Computed values

Crystal  Space group  Theory  Result
Cd₄N₂BrI  R3̄m  TM  volume of the conventional unit cell (hexagonal axes) 467.5 Å³; number of formula units Z 3; volume per atom 19.48 Å³
orthorhombic indium monosulfide  -  r²SCAN+rVV10  volume of the conventional unit cell 189.4 Å³; number of atoms in the cell 8